## hexagonal 4H-SiC with Mg at a doping level of 10^17 cm⁻³ (growth conditions: 1700 °C, anion share 1)
VASP (PBEsol) results
acceptor level E$_A$: 0.303 eV
chemical potential excess over saturation: 0.479 eV

## GeO$_2$ grown in a hydrogen ambient (10^−0.5 bar, 700 °C, anion share 0.9) with Ga at a doping level of 10^18.3 cm⁻³
VASP (PBEsol) results
remark: hydrogen from H2 or its compound with the anion, whichever gives it the lower chemical potential
acceptor level E$_A$: 0.112 eV

## ZnO grown in a hydrogen ambient (10^0 bar, 1300 °C, anion share 0.95) with Li at a doping level of 10^20.3 cm⁻³
HSE (33% exact exchange) with charged-cell correction results
remark: hydrogen from H2 or its compound with the anion, whichever gives it the lower chemical potential
acceptor level E$_A$: 0.499 eV

## CuGaSe2, doped with 10^15 cm⁻³ Be, grown at 350 °C with anion share 1 and copper share 0.9
VASP (PBEsol) results
acceptor level E$_A$: 0.0408 eV